DFT results

r2SCAN+rVV10 run on brownmillerite-type Ca2Al2O5(010) covered by hexagonal V2AlC(0001) finished: shortest distance across the interface = 2.03 Å, dipole-induced potential shift at the interface = 1.47 eV
r2SCAN+rVV10 run on orthorhombic MoO3(100) covered by CrB-type NiB(110) finished: shortest distance across the interface = 1.84 Å, dipole-induced potential shift at the interface = -1.83 eV
r2SCAN+rVV10 run on Fm-3m Al(111) on R-3c GaF3(0001) finished: shortest distance across the interface = 1.72 Å
r2SCAN+rVV10 run on P63mc AlN(10-10) on Pn-3m Ag2O(100) finished: shortest distance across the interface = 1.80 Å, dipole-induced potential shift at the interface = 1.07 eV
r2SCAN+rVV10 run on rhombohedral B(10-11) covered by hexagonal MoS2(0001) finished: shortest distance across the interface = 1.93 Å, dipole-induced potential shift at the interface = 0.0898 eV
r2SCAN+rVV10 run on trigonal HfS2(0001) covered by cubic TaN(100) finished: shortest distance across the interface = 2.60 Å, dipole-induced potential shift at the interface = -2.03 eV
r2SCAN+rVV10 run on orthorhombic Ba2ZnAs2(110) covered by tetragonal TiAl3(101) finished: shortest distance across the interface = 2.47 Å, dipole-induced potential shift at the interface = 2.61 eV
r2SCAN+rVV10 run on P-6m2 NbN(10-10) on C2/c ZnSiO3(010) finished: shortest distance across the interface = 1.97 Å, dipole-induced potential shift at the interface = 0.49 eV
r2SCAN+rVV10 run on orthorhombic YAlO3(001) covered by TiSi2(021) [Cmcm] finished: shortest distance across the interface = 1.73 Å, dipole-induced potential shift at the interface = 1.23 eV
r2SCAN+rVV10 run on cubic Si(111) covered by cubic CaO(100), coincidence cell 3 finished: shortest distance across the interface = 1.75 Å
r2SCAN+rVV10 run on antifluorite K2Te(111) covered by fcc Ag(111) finished: shortest distance across the interface = 3.10 Å, dipole-induced potential shift at the interface = 2.54 eV
r2SCAN+rVV10 run on loellingite FeAs2(101) covered by bcc Nb(110) finished: shortest distance across the interface = 2.49 Å, dipole-induced potential shift at the interface = -0.06 eV
r2SCAN+rVV10 run on orthorhombic PbO(100) covered by fcc Al(111) finished: shortest distance across the interface = 3.31 Å, dipole-induced potential shift at the interface = 0.562 eV
r2SCAN+rVV10 run on orthorhombic Si2N2O(110) covered by hexagonal TaSi2(10-11) finished: shortest distance across the interface = 1.75 Å, dipole-induced potential shift at the interface = -0.34 eV
r2SCAN+rVV10 run on tetragonal InGaSb2(001) [zincblende (100)] covered by cubic CdTe(100), coincidence cell 4 finished: minimum film–substrate interatomic distance = 2.74 Å
r2SCAN+rVV10 run on cubic RbCl(100) covered by hexagonal Ti(0001) finished: shortest distance across the interface = 2.63 Å, dipole-induced potential shift at the interface = 3.65 eV
r2SCAN+rVV10 run on Fd-3m ZrW2(111) on R-3m MgB9N(0001) finished: shortest distance across the interface = 2.31 Å, dipole-induced potential shift at the interface = -0.850 eV
r2SCAN+rVV10 run on Fm-3m Al(111) on R-3 CaSnO3(0001) finished: shortest distance across the interface = 1.96 Å, dipole-induced potential shift at the interface = 3.40 eV
r2SCAN+rVV10 run on cubic LiCl(100) covered by hcp Lu(10-10) finished: shortest distance across the interface = 2.72 Å, dipole-induced potential shift at the interface = 0.989 eV
r2SCAN+rVV10 run on monoclinic B4C(010) covered by tetragonal TiAl3(001) finished: shortest distance across the interface = 1.98 Å
r2SCAN+rVV10 run on orthorhombic Bi2SiO5(100) covered by fcc Ni(100) finished: shortest distance across the interface = 1.94 Å
r2SCAN+rVV10 run on cuprite Cu2O(110) covered by SiC(110) [F-43m] finished: shortest distance across the interface = 1.71 Å
r2SCAN+rVV10 run on fcc Cu(100) covered by tetragonal NbAs(001), coincidence cell 2 finished: shortest distance across the interface = 2.42 Å
r2SCAN+rVV10 run on hexagonal MgTe(10-10) covered by hexagonal Ru(10-10) finished: shortest distance across the interface = 2.61 Å, dipole-induced potential shift at the interface = -0.0583 eV